Crystal, Space group, System, Theory, Transition level above valence band (+1/-1) [eV], Transition level below conduction band (+1/-1) [eV]
CsRb2CdH5, "I4/mcm, No. 140", point defect Cd_Rb, DD-RSH-CAM, 3.41, 1.86
Ba4Nb2O9, "P63/m, No. 176", point defect Ti_Nb, HSE, 1.50, 3.65